First-principles data

Formula; Space group; System; Method; Result
K8Bi2Te; Immm; -; r2SCAN+rVV10; electron effective mass m* 0.17 m_0
ordered Cd0.75Zn0.25Se; P-43m, #215; -; r2SCAN with spin–orbit coupling; "undoped thermopower S at 600 K with relaxation time inversely proportional to the DOS -909 uV/K; undoped thermopower S at 900 K with relaxation time inversely proportional to the DOS -598 uV/K"
Sn2GeSi; I-42d; interstitial B; DFT-r2SCAN; "partial atomic volume of a single added B atom 22.6 Å3; change in total magnetic moment of the cell on adding one B atom 0.00 μB"
Fe4Ni5Pt3; P-1, #2; -; DFT-r2SCAN; "Fe spin moment magnitude (with SOC) 3.14 μB; Ni spin moment magnitude (with SOC) 0.80 μB; Pt spin moment magnitude (with SOC) 0.37 μB; total spin magnetic moment with spin-orbit coupling 16.84 μB per formula unit"
Mg2Cd3S3Te2; R3m; +0.8% uniaxial strain along [11-20]; DFT-r2SCAN; "E(ε) − E(0) 0.262 meV/atom; σ_uniaxial (tensile > 0) 0.370 GPa"
PtTe/1L-MoTe2; -; -; r2SCAN+rVV10; "unrelaxed work of separation W_sep 0.343 J m⁻²; sheet-to-surface distance 3.58 Å; contact work function 4.773 eV; vacuum level with the sheet relative to that without it -0.123 eV"
Mg2P2Zn; P3m1, #156; -; r2SCAN shifted to the HSE06 gap; "calculated absorption threshold measured from the band-gap energy 0.70 eV; lowest photon energy with direct absorption coefficient α_dir ≥ 10 μm⁻¹ 2.99 eV; direct absorption coefficient at 589 nm 0.00 per μm; ideal solar conversion efficiency of a 0.5 micron thick PV cell without phonon-assisted absorption 9.8 %"
Cu2InBS4; I-4; at 300 K; DFT-r2SCAN; "a-axis lattice thermal conductivity 4.3 W/m-K; lattice thermal conductivity along the b axis 4.3 W/m-K; lattice thermal conductivity along the c axis 4.2 W/m-K"
CoGa2Ni; P4mm, #99; -; rev-vdW-DF2; density of electronic states g(E) within roughly 0.4 eV on either side of the Fermi level 0.532 states/eV per atom
Ca9Co4O24Y3; P1, #1; -; r2SCAN+U; "E_hull 136 meV/atom; density 4.16 g cm⁻³"
Cs6GaSb3; P21/m; (100) surface, ending in Cs over Cs and Cs, from the bulk band edges; DFT-HSE06; VBM depth below vacuum 2.22 eV
In3GaAsPSb2; Cm; -1.5% biaxial strain in the (001) plane; DFT-r2SCAN; "largest In–ligand distance in the first coordination shell 2.818 Å; out-of-plane strain normal to (001) 1.263 %"
BaSnO2; P21/c; electrons; r2SCAN with spin–orbit coupling; "thermopower at 900 K for a doping level of 1e+18 cm⁻³ -634 uV/K; thermopower at 900 K for a doping level of 1e+19 cm⁻³ -436 uV/K; thermopower at 900 K for a doping level of 1e+20 cm⁻³ -246 uV/K; thermopower at 900 K for a doping level of 1e+21 cm⁻³ -87 uV/K"
Y2RuPt; P4/mmm; (001) surface, ending in half a plane of Pt over Y; DFT-r2SCAN; WF 3.89 eV
LaOF(101) [P4/nmm]/Li2CN2(101) [I4/mmm]; -; -; r2SCAN+rVV10 with HSE06 band edges; "ΔEv (LaOF relative to Li2CN2) -1.45 eV; ΔEc (LaOF relative to Li2CN2) 0.0264 eV"
Mn3Zn10; Fmm2, #42; -; DFT-r2SCAN; "Mn 3d electron count per atom (filled states) 5.8; band center ε_3d − EF of occupied Mn states -3.10 eV; Zn 3d electron count per atom (filled states) 10; band center ε_3d − EF of occupied Zn states -7.83 eV"